DFT results

the cesium manganese fluoride Cs4Mn3F10 (No. 139) was studied in r2SCAN+U, where its heat of formation equals -3.01 eV/atom.

Within r2SCAN with spin–orbit coupling, FeSbS (P21/c) (remark: The undoped crystal's own electrons and holes change the coefficient by 10 μV/K or more up to 10¹⁸ per cm³ at 600 K and up to 10²⁰ at 900 K, and the second set's often at heavier doping and lower temperature too. Those values, of which some even have their sign reversed, hang on the gap, and on giving electrons and holes the same relaxation time. r2SCAN usually makes a gap too narrow) is found to have a thermopower of the undoped material at 600 K assuming DOS-proportional scattering of 132 μV K⁻¹ and a thermopower of the undoped material at 900 K assuming DOS-proportional scattering of -95 μV K⁻¹.

Within DFT-r2SCAN, intermetallic Cu2Al3 (No. 164) (at 600 kelvin) (remark: metallic, and in good metals electrons carry most of the heat; by r2SCAN, their part is 110 W/(m K) at 300 K; the lattice part leaves out scattering by electrons, so may be too high) is found to have an a-axis lattice thermal conductivity of 3.3 W/mK, a b-direction phonon thermal conductivity k_ph of 3.3 W/mK and a κ_L along c of 3.6 W/mK.

Within DFT-r2SCAN, the yttrium gallium germanide Y2Ga3Ge2 (No. 12) is found to have an interband contribution to ε_2 at 0.5 eV of 57, an interband contribution to ε_2 at 0.75 eV of 45, an interband contribution to ε_2 at 1 eV of 45, an interband contribution to ε_2 at 1.25 eV of 40, an interband contribution to ε_2 at 1.5 eV of 37 and an interband contribution to ε_2 at 2 eV of 29.

intermetallic MgScPt (No. 63) ((001)-plane biaxial strain: -4.5%, cell clamped out of plane) was studied in rev-vdW-DF2, where its DOS within ~0.2 eV of E_F equals 0.598 states/eV per atom, its ΔE vs. the undeformed cell equals 65.11 meV atom⁻¹ and its mean biaxial stress (tension positive) equals -13.83 GPa.

ZnSiO3 (zinc metasilicate) (No. 72) (uniaxial strain ∥ [001]: -2%) was studied in DD-r2SCANH, where its theoretical band gap equals 7.85 eV.

C16H36I8N4O4Pb3 (No. 2) was studied in r2SCAN+rVV10, where its heat of formation equals -0.34 eV/atom.

Within r2SCAN+rVV10 with HSE06 band edges, LiO (10-10) [P6_3/mmc] on top of MgCN2 (01-12) [R-3m] is found to have a valence band offset ΔE_v (positive if lower in the substrate) of -0.20 eV and a conduction band offset ΔE_c (positive if lower in the substrate) of -0.86 eV.

intermetallic LaPdCuGa2 (No. 119) was studied in DFT-r2SCAN, where its bare conduction-electron plasma energy E_p equals 4.81 eV, its smallest principal Drude plasma energy ħω_p equals 4.61 eV, its lowest plasmon excitation energy equals 13.24 eV, its LSPR quality factor −ε′/ε″ (λ = 633 nm) equals 0.51, its solar absorptance of an opaque sample equals 36 % and its luminous transmittance T_lum for a 10 nm thin film equals 41 %.

intermetallic Fe2Ni (No. 164) was studied in DFT-r2SCAN, where its EFG V_zz (Fe) equals 0.72 ×10²¹ V/m², its EFG asymmetry parameter η at the Fe site equals 0.00, its EFG V_zz (Ni) equals -0.82 ×10²¹ V/m², its EFG asymmetry parameter η at the Ni site equals 0.00, its magnitude of e²qQ/h at the Ni site equals 3.20 MHz and its highest-frequency Ni NQR line equals 1.60 MHz.

Within r2SCAN+rVV10, HoMg (110) [Pm-3m] deposited on Ba2ZnO3 (001) [C2/c] (remark: this method failed a lab check: work of separation) is found to have a work per unit area to separate the interface into two free surfaces of 1.46 J m-2.

Within DFT-r2SCAN, the yttrium nickel iridium phosphide Y2NiIr3P4 (No. 115) is found to have an EFG V_zz (Y) of 1.06 ×10²¹ V/m², an EFG asymmetry parameter η at the Y site of 0.66, an EFG V_zz (Ni) of 1.45 ×10²¹ V/m², an EFG asymmetry parameter η at the Ni site of 0.00, a magnitude of e²qQ/h at the Ni site of 5.69 MHz and a highest-frequency Ni NQR line of 2.84 MHz.

BaLa2CoS5 (I4/mcm) (at 300 K) was studied in DFT-r2SCAN, where its third-order anharmonic force in classically sampled thermal configurations as a percent of the harmonic force equals 18, its 100 × τ_4ph⁻¹/τ_total⁻¹ for heat-carrying modes equals 8 and its percentage of lattice thermal conductivity from wave-like tunnelling equals 15.

intermetallic TiMo (No. 65) was studied in DFT-r2SCAN, where its density of states at the Fermi level equals 1.09 per eV per atom.

TaS2 (0001) [P6_3/mmc] deposited on Ru5Si3 (100) [Pbam] was studied in r2SCAN+rVV10, where its work per unit area to separate the interface into two free surfaces equals 1.86 J m-2, its shortest interfacial contact distance equals 2.19 angstrom and its work function of the film minus that of the substrate equals 1.51 eV.

Within DFT-r2SCAN, a dilute solid solution of magnesium in titanium vanadium nitride Ti3VN4 (No. 221) (remark: it replaces V; with a chemical potential of -1.68 eV for the replaced atom) is found to have an enthalpy of solution from the pure element of -1.65 eV.